According to PBE, NaGaTe2 in I4/mcm has a net magnetic moment of 0.00 μB/formula unit.
At the r2SCAN level, LiMg₄RhF₁₂ in I4₁md shows a total spin moment per formula unit of 0.00 μB.
According to rVV10, V₂SnPt₂Te₁₀ in Cm (remark: another spin order may be lower) has a net magnetic moment of 3.13 μB/formula unit.
According to r²SCANh, Na₂CdGe₂S₆ in Cc has a magnetic moment of 0.00 μB/formula unit.
According to AM05, TiGaO₃ in R3c (remark: another spin order may be lower) has a total magnetic moment of 0.99 μB/formula unit.
According to r²SCAN+D4, FrRaSiPN4 in Cmc21 has a magnetic moment per formula unit of 0.00 μB.
According to r2SCAN, CeBS₃ in Pna2₁ has a net moment m per formula unit of 1.0 μB.
At the PBE+U level, Na₂CrOF₄ in Cmcm (remark: another spin order may be lower) shows a net moment of 2.0 μB/formula unit.